Calculated properties

tetragonal Ba$_{5}$Ag$_{2}$Zn (I4/mcm, no. 140) | r²SCAN | E above hull 28 meV per atom | cohesive energy per atom 2.34 eV per atom | N(E$_{F}$) 0.71 per eV per atom | bare Sommerfeld coefficient 13.36 mJ/(mol K²) | ρ 4.83 g/cm^3
rhombohedral BaCaO2 (R-3m) | r²SCAN, quasi-harmonic to first order, at constant pressure, with the electrons' part, if any | C$_{P}$ (r²SCAN, T = 300 K) 92.4 J/(mol K)
MgY2Pd3 (P4/mmm) | PBEsol+DMFT | γ$_{el}$ 5.946 mJ/(mol K²)
NiAs-type NiTe (P63/mmc) | PBEsol+DMFT | γ$_{el}$ 3.286 mJ/(mol K²)
monoclinic K$_{2}$Cd(SeCN)$_{4}$·2H$_{2}$O (C2/c, no. 15) | r²SCAN+rVV10 | vibrational contribution to the entropy at 50 K 101 J/(mol K) | vibrational contribution to the entropy at 100 K 233 J/(mol K) | vibrational contribution to the entropy at 200 K 428 J/(mol K) | vibrational contribution to the entropy at 298 K 569 J/(mol K) | vibrational contribution to the entropy at 600 K 853 J/(mol K) | vibrational contribution to the entropy at 1000 K 1082 J/(mol K)
hexagonal LuRu$_{2}$ (P6$_{3}$/mmc, no. 194) | r²SCAN | E above hull 0.0 meV per atom | cohesive energy per atom 6.03 eV per atom | N(E$_{F}$) 1.00 per eV per atom | bare Sommerfeld coefficient 7.05 mJ/(mol K²) | ρ 12.29 g/cm^3
monoclinic Sr$_{2}$Ni$_{2}$Zn (C2/c, no. 15) | r²SCAN | E above hull 83 meV per atom | cohesive energy per atom 2.93 eV per atom | N(E$_{F}$) 0.49 per eV per atom | bare Sommerfeld coefficient 5.75 mJ/(mol K²) | ρ 5.29 g/cm^3
orthorhombic MgPdCuAu (Pmmm, no. 47) | r²SCAN | E above hull 0.0 meV per atom | cohesive energy per atom 3.74 eV per atom | N(E$_{F}$) 0.19 per eV per atom | bare Sommerfeld coefficient 1.80 mJ/(mol K²) | ρ 10.91 g/cm^3 | heat of formation with spin-orbit effects included -0.461 eV per atom
orthorhombic Ba$_{5}$Sr (Cmmm, no. 65) | r²SCAN | E above hull 4 meV per atom | cohesive energy per atom 2.01 eV per atom | N(E$_{F}$) 0.97 per eV per atom | bare Sommerfeld coefficient 13.68 mJ/(mol K²) | ρ 3.31 g/cm^3
Ag5SbO4 (C2/m) | r²SCAN | E above hull 77 meV per atom | cohesive energy per atom 3.38 eV per atom | N(E$_{F}$) 0.12 per eV per atom | bare Sommerfeld coefficient 2.9 mJ/(mol K²) | ρ 8.49 g/cm^3 | heat of formation with spin-orbit effects included -0.544 eV per atom
monoclinic Hf$_{3}$V$_{2}$S$_{10}$ (C2/m, no. 12) | PBEsol+DMFT | γ$_{el}$ 47.05 mJ/(mol K²)
orthorhombic InGa$_{4}$N$_{5}$ (Imm2, no. 44) | GGA-PBEsol | lowest optical phonon frequency at Γ (imaginary shown as negative) 98.49 cm-1 | isotropically averaged linear thermal expansion coefficient (TEC) at 300 K 3.834 ×10⁻⁶ K⁻¹ | mean Gruneisen parameter ⟨γ⟩ (300 K) 0.804 | heat capacity C$_{p}$ at 300 K 182.6 J/(mol K) | standard entropy at 298.15 K 180.4 J/(mol K)
rhombohedral Cu$_{2}$MgCr$_{4}$S$_{8}$ (R$\bar{3}$m, no. 166) | r²SCAN | constant-volume heat capacity at 50 K 57 J/(mol K) | constant-volume heat capacity at 100 K 165 J/(mol K) | constant-volume heat capacity at 200 K 290 J/(mol K) | constant-volume heat capacity at 298 K 332 J/(mol K) | constant-volume heat capacity at 600 K 363 J/(mol K) | constant-volume heat capacity at 1000 K 370 J/(mol K)
tetragonal Ti$_{8}$Mo$_{2}$NiPt (I4/mmm, no. 139), +0.75% biaxial strain in the (100) plane | PBEsol+DMFT | γ$_{el}$ 41.29 mJ/(mol K²)
orthorhombic WMo$_{2}$Ru$_{5}$ (Fmm2, no. 42) | r²SCAN | E above hull 29 meV per atom | cohesive energy per atom 6.35 eV per atom | N(E$_{F}$) 0.71 per eV per atom | bare Sommerfeld coefficient 13.36 mJ/(mol K²) | ρ 12.77 g/cm^3 | heat of formation with spin-orbit effects included -0.012 eV per atom
SrPdGa (Pbcm) | r²SCAN | E above hull 51 meV per atom | cohesive energy per atom 3.58 eV per atom | N(E$_{F}$) 0.37 per eV per atom | bare Sommerfeld coefficient 2.61 mJ/(mol K²) | ρ 6.42 g/cm^3
Pt2Se3 (R-3m) | r²SCAN+rVV10 | constant-volume heat capacity at 50 K 36.0 J/(mol K) | constant-volume heat capacity at 100 K 81.0 J/(mol K) | constant-volume heat capacity at 200 K 110.5 J/(mol K) | constant-volume heat capacity at 298 K 118.0 J/(mol K) | constant-volume heat capacity at 600 K 123.0 J/(mol K) | constant-volume heat capacity at 1000 K 124.0 J/(mol K)
monoclinic Cd$_{2}$Si$_{2}$AsP$_{3}$ (C2, no. 5) | r²SCAN | constant-volume heat capacity at 50 K 47.2 J/(mol K) | constant-volume heat capacity at 100 K 93.6 J/(mol K) | constant-volume heat capacity at 200 K 149.6 J/(mol K) | constant-volume heat capacity at 298 K 172.8 J/(mol K) | constant-volume heat capacity at 600 K 192.0 J/(mol K) | constant-volume heat capacity at 1000 K 196.8 J/(mol K)
rhombohedral CoNi$_{3}$ (R$\bar{3}$m, no. 166) | PBEsol+DMFT | γ$_{el}$ 71.80 mJ/(mol K²)
CrTi4N5 (I4/mmm) | r²SCAN | E above hull 16 meV per atom | cohesive energy per atom 6.33 eV per atom | N(E$_{F}$) 0.35 per eV per atom | bare Sommerfeld coefficient 8.2 mJ/(mol K²) | ρ 5.55 g/cm^3
amorphous Ge–Te–Se–S (15 at.% Ge, 29 at.% Te, 16 at.% Se and 40 at.% S) | r²SCAN+rVV10 (remark: a learned potential made the glass) | vibrational entropy at 300 K 4.71 k_B per atom | zero-point energy 31.6 meV per atom
SrMgCu2Ge2 (P-3m1) | r²SCAN | E above hull 46 meV per atom | cohesive energy per atom 3.54 eV per atom | N(E$_{F}$) 0.40 per eV per atom | bare Sommerfeld coefficient 5.58 mJ/(mol K²) | ρ 5.60 g/cm^3
orthorhombic HfVAl (Imma, no. 74) | r²SCAN | E above hull 16 meV per atom | cohesive energy per atom 5.21 eV per atom | N(E$_{F}$) 0.77 per eV per atom | bare Sommerfeld coefficient 5.46 mJ/(mol K²) | ρ 8.16 g/cm^3 | heat of formation with spin-orbit effects included -0.342 eV per atom
tetragonal RuRhCo$_{2}$Al$_{4}$ (I4/mmm, no. 139) | PBEsol+DMFT | γ$_{el}$ 5.600 mJ/(mol K²)